Compound, Space group, Method, Result
Sr₂MgCu, "P4mm, #99", r2SCAN, volume of the unit cell (4 atoms) 126.7 Å³
CuIn₂SnBi, "P3m1, #156", r2SCAN, volume of the unit cell (5 atoms) 128.4 Å³
BeZnSe₂, "Pna2₁, #33", MACE-MPA-0 (machine-learned potential), volume of the unit cell 328.4 Å³; number of atoms in the cell 16
Rb₂PdO₂, "Cmc2₁, #36", r2SCAN+D3(BJ), volume of the unit cell (Z = 4) 360.1 Å³
AcAgBi2, P4/nmm, r2SCAN, volume of the unit cell (8 atoms) 245.0 Å³
Na₃AgIn₂, "Fd3̄m, #227", r2SCAN, volume of the unit cell (96 atoms) 2543 Å³
rhombohedral potassium niobium oxide, -, RPBE, volume of the unit cell (hexagonal axes) 207.8 Å³; number of atoms in the cell 15
AlGe, "Cm, #8", HISS, volume of the unit cell (8 atoms) 165.1 Å³